Simulation summary

N-type conduction in Ag2 Ba1 S3 Sn1 Te1 (space group P1) was studied in r2SCAN + spin-orbit coupling (remark: The undoped crystal's own electrons and holes change the coefficient by 10 μV/K or more up to 10¹⁸ per cm³ at 900 K, and the second set's often at heavier doping and lower temperature too. Those values hang on the gap, and on giving electrons and holes the same relaxation time. r2SCAN usually makes a gap too narrow. HSE06 gives these bands a gap of 1.31 eV), where its thermopower at 900 K for a doping level of 1e+18 cm⁻³ equals -455 μV/K, its thermopower at 900 K for a doping level of 1e+19 cm⁻³ equals -437 μV/K, its thermopower at 900 K for a doping level of 1e+20 cm⁻³ equals -259 μV/K and its thermopower at 900 K for a doping level of 1e+21 cm⁻³ equals -113 μV/K.